DFT (r2SCAN) predicts that PaTa₃O₁₀ [Fddd] has a nearest-neighbour Ta–O distance of 1.86 angstrom and a nearest-neighbour Pa–O distance of 1.92 angstrom. DFT (r2SCAN) predicts that Li2TlGaO4 [I-42m] has an O quadrupolar coupling constant CQ (absolute value) of 5.09 MHz and a highest nuclear quadrupole resonance frequency of oxygen of 1.36 MHz. r2SCAN+D3(BJ)-ATM gives Al₃PBi₂ [P3m1] a heat of formation of -0.11 eV per atom. r2SCAN + spin-orbit coupling gives Pd(SO4)2 [C2/m] (remark: The undoped crystal's own electrons and holes change the coefficient by 10 μV/K or more up to 10¹⁸ per cm³ at 900 K, and the second set's often at heavier doping and lower temperature too. Those values hang on the gap, and on giving electrons and holes the same relaxation time. r2SCAN usually makes a gap too narrow. HSE06 gives these bands a gap of 2.83 eV; The holes are so heavy that they may hop rather than move in bands, which the calculation assumes) a thermopower S (undoped, T = 900 K) of 41 μV/K. r2SCAN shifted to the HSE06 gap + spin-orbit coupling predicts that PbSnIBr₃ [Cmcm] has a refractive index na at 589 nm of 2.60, a refractive index nb at 589 nm of 2.50 and a real part of the refractive index for E ∥ c at 589 nm of 2.70. DFT-PBEsol gives Mg2Mo3O8 [P63mc] (remark: doubtful: a label or description may not fit the structure that was computed) an average DOS within approximately ±0.4 eV of the Fermi level of 0.076 states/eV per atom. r2SCAN+rVV10 predicts that CsTlThTe₃ [P2₁/m] has an EFG Vzz (Cs) of 3.30 ×10²¹ V/m², a η of the EFG at Cs of 0.82, a Cs quadrupolar coupling constant CQ (absolute value) of 0.273 MHz, a highest nuclear quadrupole resonance frequency of cesium of 0.054 MHz, an EFG Vzz (Tl) of 8.68 ×10²¹ V/m² and a η of the EFG at Tl of 0.76. DFT (r2SCAN) predicts that a neutral Ca vacancy in Ca2Sc2Sb2P [I4/mmm] (35-atom cell, from the pure elements) has an E_f of 1.35 eV. DFT (r2SCAN) gives Zr₅Ge₂ [C2/c] an absorption cross section per unit volume of a small sphere in water from 400 to 700 nm of 15 μm²/μm³ and an absorption cross section per unit volume of a small sphere in water from 700 to 1350 nm of 5.3 μm²/μm³. r2SCAN+rVV10 predicts that C₂₄H₂₆Cd₂N₄O₁₀ [P1̄] has a nearest-neighbour H–O distance of 0.97 angstrom, a nearest-neighbour N–H distance of 1.03 angstrom, a nearest-neighbour H–C distance of 1.08 angstrom, a nearest-neighbour C–O distance of 1.25 angstrom, a nearest-neighbour N–C distance of 1.33 angstrom and a dNN(C–C) of 1.38 angstrom. r2SCAN+rVV10 gives RbCuIrCl₆ [C2] an electron density-of-states effective mass of 10 m₀, a conduction band effective density of states Nc at room temperature of 8.2e+20 per cm³, an energy difference from the first conduction band to the next with the same spin of 2.03 eV, a separation between the spin-up and spin-down conduction band minima of 2.05 eV, a hole effective mass mp* of 7.5 m₀ and a m*_DOS,h of 5.2 m₀. r2SCAN+rVV10 gives K₂SbCl₅ [P2₁/c] a formation energy relative to the convex hull of 0.0 meV/atom, an atomization energy per atom of 3.14 eV per atom, a theoretical density of 2.81 g cm⁻³ and a formation enthalpy with spin-orbit coupling of -1.732 eV per atom.